compound, symmetry, method, result
RbIn2IBr2, No. 139, PET-MAD-S 1.6 (machine-learned potential), cell volume (Z = 2) 492.5 Å³
MoPt14Cu, P4/mmm, DFT-r2SCAN, cell volume 241.0 Å³; number of atoms in the cell 16